Calculated properties

In3ZrF7 in P1 | r²SCAN+rVV10 | ferroelectric switching barrier (upper bound) 85.7 meV atom⁻¹ | potential-well depth of the polar phase (upper limit) 26.5 meV atom⁻¹ | excess energy of the non-polar reference phase over the polar crystal 26.5 meV atom⁻¹
La13Gd3O24 in C2 | r²SCAN | ferroelectric switching barrier (upper bound) 121 meV atom⁻¹ | potential-well depth of the polar phase (upper limit) 121 meV atom⁻¹ | upper bound on the ideal switching field 42.0 MV/cm | excess energy of the non-polar reference phase over the polar crystal 121 meV atom⁻¹
wurtz-stannite Cu2CdSiS4 | r²SCAN | ferroelectric switching barrier (upper bound) 249 meV atom⁻¹ | potential-well depth of the polar phase (upper limit) 249 meV atom⁻¹ | upper bound on the ideal switching field 53.2 MV/cm | excess energy of the non-polar reference phase over the polar crystal 249 meV atom⁻¹
Sc3BS6 in Cmc2_1 | r²SCAN | ferroelectric switching barrier (upper bound) 251 meV atom⁻¹ | potential-well depth of the polar phase (upper limit) 189 meV atom⁻¹ | upper bound on the ideal switching field 529 MV/cm | excess energy of the non-polar reference phase over the polar crystal 189 meV atom⁻¹
Zn2SnSiN4 in Pmn2_1 | r²SCAN | ferroelectric switching barrier (upper bound) 308 meV atom⁻¹ | upper bound on the ideal switching field 52.8 MV/cm | excess energy of the non-polar reference phase over the polar crystal 308 meV atom⁻¹